Computed values

RaNbO3 (Pm-3m); HSE06; heat of formation -2.8 eV/atom